First-principles data

[DFT-r2SCAN] CaNd2Ta2N6 [I4/mmm]: shear strain at peak stress = 22 %, τ_ideal on (001) along [100] = 9.16 GPa